formula & space group & method & result \\
\hline
intermetallic Sc$_{5}$MnCu$_{4}$ & P4/mmm & r2SCAN meta-GGA & volume of the conventional unit cell (Z = 1) 174.5 Å³ \\
CoSe & P63/mmc & HSE06 hybrid DFT & unit cell volume 57.13 Å³; number of atoms in the cell 4; volume per atom 14.28 Å³ \\
CsRbBa2Cl6 & P4/mmm & DFT (PBE) & unit cell volume 447.9 Å³; number of formula units Z 1; volume per atom 44.79 Å³ \\
TiRuRhIn & F-43m & r2SCAN meta-GGA & unit cell volume 245.8 Å³; number of atoms in the cell 16 \\